Calculated properties

We ran the Bethe-Salpeter equation (on r2SCAN's bands) on triclinic Rb4Na2PdGe2S8 (P-1, no. 2) and found that its binding energy of the lowest singlet exciton by the Bethe-Salpeter equation is 1.488 eV, its separation of the lowest singlet from the first that isn't dark is 774 meV and its height of the lowest singlet exciton above the lowest triplet is 434.7 meV.